Computed values

Cu<sub>6</sub>IrO<sub>8</sub>Cl [Fm-3m, cubic] was studied in r²SCAN+U, where its abs(m<sub>spin</sub>) on Cu (SOC) equals 0.64 μ_B.

Mn<sub>2</sub>FeAuN [P4/mmm, tetragonal] was studied in r2SCAN, where its abs(m<sub>spin</sub>) on Mn (SOC) equals 3.29 μ_B, its abs(m<sub>spin</sub>) on Fe (SOC) equals 2.44 μ_B and its net spin moment with SOC equals 9.86 μB per formula unit.

Within r²SCAN+rVV10, Yb2MgSe4 [Fd-3m] is found to have an abs(m<sub>spin</sub>) on Yb (SOC) of 0.59 μ_B.

Within r2SCAN, KYbSiS4 [P21] is found to have an abs(m<sub>spin</sub>) on Yb (SOC) of 0.65 μ_B.

BaBi<sub>4</sub>Cu<sub>3</sub>O<sub>12</sub> [Im-3, cubic] was studied in r2SCAN, where its abs(m<sub>spin</sub>) on Cu (SOC) equals 0.47 μ_B.

Within r2SCAN, Ra<sub>2</sub>Mn<sub>3</sub>Bi<sub>2</sub>O<sub>2</sub> [I4/mmm, tetragonal] is found to have an abs(m<sub>spin</sub>) on Mn (SOC) of 4.20 μ_B.

CuFeAtO6 [P42nm] was studied in r²SCAN+U, where its abs(m<sub>spin</sub>) on Cu (SOC) equals 0.92 μ_B and its abs(m<sub>spin</sub>) on Fe (SOC) equals 3.88 μ_B.

Within r2SCAN, PbCd2NpO6 [R3] is found to have an abs(m<sub>spin</sub>) on Np (SOC) of 0.98 μ_B.

Tl₃Sr₂US₆ [C2/m, no. 12] was studied in r²SCAN+rVV10, where its abs(m<sub>spin</sub>) on U (SOC) equals 1.11 μ_B.

TiTaMoO<sub>6</sub> [P-31c, trigonal] was studied in r²SCAN+U, where its abs(m<sub>spin</sub>) on Mo (SOC) equals 1.82 μ_B.

Within r²SCAN+rVV10, Tl<sub>3</sub>CeNp<sub>3</sub>S<sub>8</sub> [R-3m, rhombohedral] is found to have an abs(m<sub>spin</sub>) on Ce (SOC) of 0.84 μ_B, an abs(m<sub>spin</sub>) on Np (SOC) of 3.29 μ_B and a net spin moment with SOC of 11.57 μB per formula unit.

Within r²SCAN+rVV10, KNaNp<sub>2</sub>Br<sub>8</sub> [P-1, triclinic] is found to have an abs(m<sub>spin</sub>) on Np (SOC) of 3.61 μ_B and a net spin moment with SOC of 7.76 μB per formula unit.

Within r2SCAN, BaOs<sub>2</sub>O<sub>6</sub> [P-31m, trigonal] is found to have an abs(m<sub>spin</sub>) on Os (SOC) of 1.10 μ_B.

Cr<sub>3</sub>B<sub>7</sub>O<sub>13</sub>I [F-43c, cubic] was studied in r²SCAN+U, where its abs(m<sub>spin</sub>) on Cr (SOC) equals 3.15 μ_B.

Within r²SCAN+rVV10, Y<sub>2</sub>ScTe<sub>4</sub> [C2/m, monoclinic] is found to have an abs(m<sub>spin</sub>) on Sc (SOC) of 0.29 μ_B.

HfTiSi [P4/nmm, tetragonal] was studied in r2SCAN, where its abs(m<sub>spin</sub>) on Ti (SOC) equals 0.63 μ_B.

Within r²SCAN+U, Mn<sub>2</sub>Fe<sub>3</sub>Sb(PO<sub>4</sub>)<sub>6</sub> [R3, rhombohedral] is found to have an abs(m<sub>spin</sub>) on Mn (SOC) of 4.32 μ_B, an abs(m<sub>spin</sub>) on Fe (SOC) of 4.02 μ_B and a net spin moment with SOC of 5.00 μB per formula unit.

Within r²SCAN+U, LuWO<sub>4</sub> [I4<sub>1</sub>/a, tetragonal] is found to have an abs(m<sub>spin</sub>) on W (SOC) of 0.37 μ_B.

Within r2SCAN, ScIr<sub>2</sub>Al<sub>2</sub> [P4/mbm, tetragonal] is found to have an abs(m<sub>spin</sub>) on Sc (SOC) of 0.22 μ_B and a net spin moment with SOC of 0.30 μB per formula unit.

Within r²SCAN+rVV10, Rb<sub>3</sub>Np<sub>3</sub>ZrS<sub>8</sub> [R-3m, rhombohedral] is found to have an abs(m<sub>spin</sub>) on Np (SOC) of 3.44 μ_B and a net spin moment with SOC of 11.60 μB per formula unit.

Within r2SCAN, Am<sub>2</sub>(CN<sub>2</sub>)<sub>3</sub> [C2/m, monoclinic] is found to have an abs(m<sub>spin</sub>) on Am (SOC) of 5.35 μ_B and a net spin moment with SOC of 11.69 μB per formula unit.

Cu<sub>2</sub>MnSbS<sub>4</sub> [I-42m, tetragonal] was studied in r2SCAN, where its abs(m<sub>spin</sub>) on Mn (SOC) equals 4.00 μ_B and its net spin moment with SOC equals 4.03 μB per formula unit.

Within r²SCAN+U, SrBiMn<sub>2</sub>O<sub>6</sub> [I4mm, tetragonal] is found to have an abs(m<sub>spin</sub>) on Mn (SOC) of 3.09 μ_B and a net spin moment with SOC of 6.99 μB per formula unit.

RbFePuS<sub>3</sub> [P2<sub>1</sub>/m, monoclinic] was studied in r²SCAN+rVV10, where its abs(m<sub>spin</sub>) on Fe (SOC) equals 3.22 μ_B, its abs(m<sub>spin</sub>) on Pu (SOC) equals 4.39 μ_B, its abs(m<sub>spin</sub>) on S (SOC) equals 0.12 μ_B and its net spin moment with SOC equals 0.86 μB per formula unit.